Simulation summary

optB86b-vdW predicts that Ni (Im-3m) has a unit-cell volume (2 atoms) of 21.40 Å³.

r2SCAN gives beta-NaFeO2-type zinc germanium dinitride a unit-cell volume of 181.6 Å³, a number of atoms in the cell of 16 and a volume per atom of 11.35 Å³.

r2SCAN gives titanium iridium sulfide (Ti4IrS8) (C2/m, no. 12) a unit-cell volume of 458.1 Å³ and a number of atoms in the cell of 26.

PBE gives platinum (Pt) a unit-cell volume (4 atoms) of 62.50 Å³.

r2SCAN gives protactinium niobium oxide (PaNbO5) (Pnma, no. 62) a unit-cell volume (Z = 4) of 397.3 Å³.

r2SCAN gives silver chromium tin selenide (AgCrSnSe4) (Imma, no. 74) a unit-cell volume of 668.6 Å³, a number of atoms in the cell of 28 and a volume per atom of 23.88 Å³.

AM05 gives antifluorite dimagnesium germanide (Fm-3m, no. 225) a unit-cell volume of 258.0 Å³ and a number of formula units Z of 4.

PBE predicts that K2W3P3 (P-6m2) has a unit-cell volume of 383.5 Å³ and a number of atoms in the cell of 16.

r2SCAN+rVV10 predicts that Na2HgSn2F12 (R-3) has a unit-cell volume (hexagonal axes, 51 atoms) of 713.5 Å³.

PBEsol predicts that IrNaSSe (R3m, no. 160) has a unit-cell volume (hexagonal axes, 12 atoms) of 273.8 Å³.

r2SCAN gives yttrium gold ruthenium oxide (YAuRu2O6) (P21/c, no. 14) a unit-cell volume (80 atoms) of 980.8 Å³ and a volume per atom of 12.26 Å³.

HSE06 predicts that potassium tetraperoxotantalate(V) (K3Ta(O2)4) (I-42m, no. 121) has a unit-cell volume (Z = 2) of 374.6 Å³ and a volume per atom of 15.61 Å³.

r2SCAN predicts that Ar4CsKSe (P-6m2, no. 187) has a unit-cell volume of 255.6 Å³ and a number of atoms in the cell of 7.

r2SCAN+D3(BJ) gives C2H3AgClN (P21/m, no. 11) a unit-cell volume of 208.7 Å³ and a number of formula units Z of 2.

HSE06 predicts that nickel tungsten boride (NiWB2) (Pm, no. 6) has a unit-cell volume (Z = 1) of 36.91 Å³.

PBEsol gives the Y-Au-Ga compound Y3Au2Ga (P4/mmm, no. 123) a unit-cell volume (Z = 1) of 133.6 Å³.